DFT results

Formula, Space group, Functional, Average linear thermal expansion coefficient at 300 K from r2SCAN+U in the full quasi-harmonic approximation [ppm/°C], Fraction of the positive contribution to thermal expansion canceled by modes with negative Grüneisen parameters at 300 K (r2SCAN+U) [%], Phonon thermal conductivity over coefficient of linear thermal expansion (κph/α) at 300 K from r2SCAN+U [MW/m]
tetragonal Ta2TiO6, P42/mnm, r2SCAN+U, 3.0, 15, 2.72